Calculated properties

Fe$_{3}$GaSb$_{2}$ (P6/mmm) was studied in r2SCAN, where its conventional cell volume equals 106.1 Å³, its number of formula units Z equals 1 and its volume per atom equals 17.68 Å³. Within MACE-MPA-0 (machine-learned potential), HfPtZn2 (Fm-3m) is found to have a cell volume V of 254.7 Å³, a number of formula units Z of 4 and a volume per atom of 15.92 Å³. Within PBEsol, NiSi (nickel monosilicide) (Pmmn) is found to have a volume of the conventional unit cell of 45.20 Å³ and a number of atoms in the cell of 4. Within r2SCAN, CdSSe$_{2}$TeZn$_{3}$ (P1) is found to have a cell volume of 197.3 Å³ and a number of atoms in the cell of 8. Within PBE, SnS$_{2}$ (tin disulfide) (Fd$\bar{3}$m) is found to have a unit cell volume of 1172 Å³ and a number of atoms in the cell of 48. Au$_{4}$Bi$_{3}$Ga$_{3}$ (P3m1) was studied in r2SCAN, where its cell volume V (Z = 1) equals 234.9 Å³. GaTa (P4/mmm) was studied in PBE, where its unit cell volume equals 33.29 Å³ and its number of formula units Z equals 1. Within r2SCAN, CRu$_{2}$SiY (Cmcm) is found to have a unit cell volume (20 atoms) of 299.0 Å³. Within r2SCAN, GaBAl3N5 (Cm) is found to have a volume of the conventional unit cell of 193.1 Å³, a number of formula units Z of 2 and a volume per atom of 9.655 Å³. NiTeO4 (P21/c) was studied in HSE06, where its unit cell volume equals 131.4 Å³ and its number of formula units Z equals 2. GeO$_{8}$Si$_{2}$Sn (P$\bar{1}$) was studied in r2SCAN, where its volume of the conventional unit cell equals 110.0 Å³, its number of atoms in the cell equals 12 and its volume per atom equals 9.166 Å³. CaSnSiS4 (P21/m) was studied in r²SCAN+rVV10, where its cell volume V (Z = 2) equals 320.2 Å³. Within HSEsol, AlLiO$_{4}$Sr$_{2}$ (I$\bar{4}$) is found to have a cell volume V (16 atoms) of 209.1 Å³ and a volume per atom of 13.07 Å³. Within r2SCAN, Hf$_{2}$N$_{2}$O (P1) is found to have a cell volume V (Z = 8) of 507.6 Å³ and a volume per atom of 12.69 Å³. Within OFR2, PtRhZr (P6$_{3}$/mmc) is found to have a unit cell volume (6 atoms) of 97.84 Å³. L12 Co$_{3}$Ta (Pm$\bar{3}$m) was studied in PBEsol, where its cell volume (4 atoms) equals 46.17 Å³ and its volume per atom equals 11.54 Å³.